Simulation summary

1. RbZnBi in P-6m2: PET-OMat-S (machine-learned potential) unit cell volume 114.8 Å³, number of atoms in the cell 3